Calculated properties

formula, symmetry, functional, Sommerfeld constant [mJ/(mol K²)]
Ta2NbVN4, Pmm2, PBEsol+DMFT, 1.104